formula, symmetry, theory, result, measured
UO₃, P2/m, r2SCAN, density ρ 6.27 g/cc; ΔE vs. competing phases 12 meV/atom; atomization energy per atom 6.72 eV per atom, UO3 (phase not stated): density = 7.29 g/cm³ (288 to 298 K)
KH₂F₃, Immm, r2SCAN, density ρ 1.82 g/cc; ΔE vs. competing phases 35 meV/atom; atomization energy per atom 3.53 eV per atom, KH2F3 (phase not stated): density = 2.06 g/cm³
Tl₂LuLi, Fm3̄m, r2SCAN, density ρ 10.51 g/cc; ΔE vs. competing phases 8 meV/atom; atomization energy per atom 2.84 eV per atom; density of states at the Fermi energy 0.24 per eV per atom, -
Bi₂PdNi, P3̄m1, r2SCAN, density ρ 11.56 g/cc; atomization energy per atom 3.46 eV per atom; density of states at the Fermi energy 0.57 per eV per atom, -
Mn3Co4Si, Im-3m, r2SCAN, density ρ 7.95 g/cc; atomization energy per atom 4.44 eV per atom; density of states at the Fermi energy 0.43 per eV per atom, -
Na₃AsS₃, P2₁3, r2SCAN, density ρ 2.57 g/cc; ΔE vs. competing phases -56 meV/atom; atomization energy per atom 3.16 eV per atom, density = 2.47 g/cm³
CsPb2Br5, P4/mbm, r2SCAN+rVV10, density ρ 5.68 g/cc; ΔE vs. competing phases 11 meV/atom; atomization energy per atom 3.13 eV per atom, -
hollandite Ru₄KO₈, -, r2SCAN, density ρ 6.17 g/cc; ΔE vs. competing phases -36 meV/atom; atomization energy per atom 5.00 eV per atom; density of states at the Fermi energy 0.30 per eV per atom, -
Al₂Sr₃Ge₂, Immm, r2SCAN, density ρ 3.87 g/cc; ΔE vs. competing phases -55 meV/atom; atomization energy per atom 3.51 eV per atom; density of states at the Fermi energy 0.27 per eV per atom, -
PdCoFe₂, R3̄m, r2SCAN, density ρ 9.05 g/cc; ΔE vs. competing phases 223 meV/atom; atomization energy per atom 4.50 eV per atom; density of states at the Fermi energy 0.95 per eV per atom, -
MnS, P63/mmc, r2SCAN, density ρ 4.25 g/cc, MnS (Fm-3m): density = 3990 kg/m³ (298 K)
cubic V₃Si, -, PBEsol, density ρ 5.985 g/cc; average nearest-neighbor distance 2.392 angstrom; a-axis length 4.648 angstrom; average Si-site bond length (12 nearest neighbors) 2.598 angstrom, "density = 5.67 g/cm³ (A15, fast-neutron irradiated, hydrostatic weighing), a = 4.719 Å (cubic, single crystal, 80 K, plastically deformed under 10%, 24.9 at% Si, Kossel X-ray diffraction)"
SnLi₂F₆, P3̄1m, PBE, density ρ 4.01 g/cc; atomization energy per atom 4.21 eV per atom, -
NaOH, I4₁md, r2SCAN+rVV10, density ρ 2.39 g/cc; ΔE vs. competing phases 51 meV/atom; atomization energy per atom 3.53 eV per atom, "NaOH (Cmcm): density = 2.03 g/cm³, cohesive energy = 999.75 kJ/mol (enthalpy of atomisation at 298 K)"
cubic ZnS, -, PBEsol, density ρ 4.21 g/cc, "density = 4.09 g/cm³ (β, 300 K)"
3R graphite (C), -, r2SCAN+rVV10, density ρ 2.28 g/cc; ΔE vs. competing phases 0 meV/atom; atomization energy per atom 7.71 eV per atom; density of states at the Fermi energy 0.00 per eV per atom, "C (diamond, Fd-3m): cohesive energy = 711 kJ/mol (0 K); C (phase not stated): density = 3.52 g/cm³ (single crystal, 298 K, listed as crystal)"